Computed values

Within HSEsol, hexagonal TaMoC2 [No. 187] (remark: without LO-TO splitting) is found to have a highest optical phonon frequency at Γ of 759 cm^-1.